Calculated properties

BaSnF6 (barium hexafluorostannate) in Fm-3m was studied in PBEsol, where its volume of the conventional unit cell (32 atoms) equals 750.8 Å³ and its volume per atom equals 23.46 Å³.